Simulation summary

Calculations on rhombohedral FrPoF₆ (space group R-3m) with r²SCAN shifted to the HSE06 gap yield an optical absorption coefficient for vertical transitions at a wavelength of 589 nm of 0.00 per μm.